Q: What does r²SCAN+rVV10 give for monoclinic AlSe3Y (Pm, No. 6)?
A: The theoretical Eg (direct) is 1.94 eV.

Q: What does DFT-HSE06 give for Sr2YFe3O8 (P4/mmm)?
A: The theoretical Eg (direct) is 2.73 eV and the theoretical energy gap including spin-orbit interaction is 2.34 eV.

Task: estimate the DFT-HSE06 result for rhombohedral CoFe5O24P6 (R3, No. 146).
Answer: theoretical Eg (direct) 2.99 eV

Task: estimate the DFT-r2SCAN result for orthorhombic AlCrSe3 (Pnma, No. 62).
Answer: theoretical Eg (direct) 1.49 eV